When orthorhombic BiSbS₃ [Pnma] is calculated with r2SCAN+rVV10, the electrons per atom (filled shells, Bi 6s) is 1.9, the band centre from the valence band top (filled shells, Bi 6s) is -9.96 eV, the electrons per atom (filled shells, Bi 6p) is 2.2, the electrons per atom (filled shells, Sb 5s) is 1.9, the band centre from the valence band top (filled shells, Sb 5s) is -7.85 eV and the electrons per atom (filled shells, Sb 5p) is 2.4.

We ran r2SCAN with HSE06 band edges on As on Sb's site in DyPtSb [F-43m] (in the growth that favours it most) and found that its formation energy with Fermi level in mid gap is 0.40 eV.